Calculated properties

crystal  space group  method  remark  result
rhombohedral FePbO$_{3}$  R-3  rVV10  doubtful  unit cell volume (hexagonal axes, Z = 6) 440.5 Å³
body-centered tetragonal In  -  r2SCAN  -  unit cell volume (2 atoms) 52.70 Å³
hexagonal Sc$_{4}$InGa  P-6m2  MACE-MPA-0 (machine-learned potential)  -  unit cell volume 132.5 Å³; number of formula units Z 1
rhombohedral In$_{3}$AlAs$_{4}$  R3m  SOGGA  -  unit cell volume (hexagonal axes) 637.3 Å³; number of formula units Z 3
orthorhombic Co$_{4}$HfZrSi$_{4}$  Cmmm  PET-OMat-S (machine-learned potential)  -  unit-cell volume (20 atoms) 269.1 Å³
rhombohedral Hg$_{2}$Ga$_{2}$Se$_{3}$Te  R3m  rVV10  -  cell volume V (hexagonal axes) 731.2 Å³; number of formula units Z 3
orthorhombic TiNbCo  Fmmm  PBE  -  volume of the conventional unit cell (24 atoms) 363.8 Å³
rhombohedral ordered Mg$_{0.8}$Zn$_{0.2}$O  R-3m  SevenNet-l3i5 (machine-learned potential)  -  unit cell volume (hexagonal axes) 292.5 Å³; number of atoms in the cell 30